{"formula": "Li2PbRuF8", "sg": "C2/m", "xc": "r²SCAN shifted to the HSE06 gap", "n (E ∥ b, λ = 589 nm)": 1.62, "index of refraction along c at a wavelength of 589 nm": 1.65, "refractive index n at 589 nm for polarisation normal to (100)": 1.72}
{"formula": "AlBiSr2S5", "sg": "Cmc21, #36", "case": "absolute temperature 600 K", "xc": "r²SCAN", "phonon thermal conductivity along the a axis [W/(m·K)]": 1.4, "lattice thermal conductivity along [010] [W/(m·K)]": 0.56, "lattice thermal conductivity along the c axis [W/(m·K)]": 0.56}
{"formula": "In2SnAu", "sg": "Pm, #6", "xc": "SevenNet-0 (machine-learned potential)", "formation energy [eV/atom]": -0.14}
{"formula": "Cd8S5Te3", "sg": "Cm, #8", "case": "P at the S position (PS) (site 5 of 5), substituted fraction x = 1/10", "xc": "HSE", "calculated largest gap near E_F [eV]": 1.077, "calculated HOMO-LUMO energy gap ΔE_HL [eV]": 0.000}